Simulation summary

| Crystal | Space group | Functional | Refractive index extrapolated to infinite wavelength | ε_inf | n(589 nm) | Long-wavelength birefringence |
|---|---|---|---|---|---|---|
| Sc6AtO12 | R-3, no. 148 | r2SCAN shifted to the HSE06 gap | 2.17 | 4.70 | 2.33 | 0.064 |